When orthorhombic NbV₄Ge [Cmmm, No. 65] is calculated with PET-MAD-S 1.6 (machine-learned potential), the ΔHf is -0.16 eV/atom.
We ran HSE06 on tetragonal PdAuIn₂ [P4/mmm, No. 123] (remark: doubtful: it includes the strain energy of another functional's geometry) and found that its ΔHf is -0.41 eV/atom.
We ran r2SCAN on rhombohedral Rh₃AgIn₄ [R3̄m, No. 166] and found that its ΔHf is -0.36 eV/atom.
We ran r²SCAN+rVV10 on trigonal AsTe [P3̄m1, No. 164] and found that its ΔHf is 0.03 eV/atom.
We ran r2SCAN on orthorhombic ZrPd₃Ge₂ [Pmc2₁, No. 26] and found that its ΔHf is -0.64 eV/atom.
When trigonal TiV₃Ga₂C₂ [P3m1, No. 156] is calculated with r2SCAN, the ΔHf is -0.65 eV/atom.
We ran r2SCAN on triclinic Cs₂Ag₂HfSe₃S [P1, No. 1] and found that its ΔHf is -1.19 eV/atom.
We ran SOGGA on Sn2BiSbS5 [R3m] (remark: doubtful: it includes the strain energy of another functional's geometry) and found that its ΔHf is -0.30 eV/atom.
We ran AM05 on tetragonal Ta₄WRu₃ [P4/mmm, No. 123] and found that its ΔHf is -0.26 eV/atom.
When cubic BaSrNb₂O₆ [Fm3̄m, No. 225] is calculated with rSCAN, the ΔHf is -3.06 eV/atom.
We ran r2SCAN on Ta3Nb2S2 [I4/mmm] and found that its ΔHf is -0.67 eV/atom.
We ran r2SCAN on orthorhombic Ba₂NiPdIn₄ [Amm2, No. 38] and found that its ΔHf is -0.54 eV/atom.
When K2HSeI [P21/m] is calculated with LDA, the ΔHf is -1.25 eV/atom.
When Ca2TeCl2 [R-3m] is calculated with HSE06+D3, the ΔHf is -2.35 eV/atom.
When Rb3Cd2Cl7 [I4/mmm] is calculated with SevenNet-0 (machine-learned potential), the ΔHf is -1.62 eV/atom.
When hexagonal La₃Cu₂In₃ [P6̄2m, No. 189] is calculated with r2SCAN, the ΔHf is -0.43 eV/atom.
When LaScGe [P4/nmm] is calculated with r2SCAN, the ΔHf is -0.82 eV/atom.
We ran r²SCAN+rVV10 on Ho2CrO2S4 [Immm] and found that its ΔHf is -2.04 eV/atom.
When orthorhombic HoTa₂N₄ [Cmcm, No. 63] is calculated with r2SCAN, the ΔHf is -1.59 eV/atom.
When orthorhombic zirconium tungstate phosphate is calculated with r2SCAN, the ΔHf is -2.90 eV/atom.
We ran PBEsol on tetragonal ZrAuIn₂ [P4/mmm, No. 123] and found that its ΔHf is -0.43 eV/atom.
When tetragonal Sc₂Sb [P4/nmm, No. 129] is calculated with r²SCAN+rVV10, the ΔHf is -0.92 eV/atom.
When triclinic CsH₂I₃ [P1̄, No. 2] is calculated with r²SCAN+rVV10, the ΔHf is -0.59 eV/atom.
When monoclinic CuAg₂N [C2/m, No. 12] is calculated with HSE06 (remark: doubtful: it includes the strain energy of another functional's geometry), the ΔHf is 0.81 eV/atom.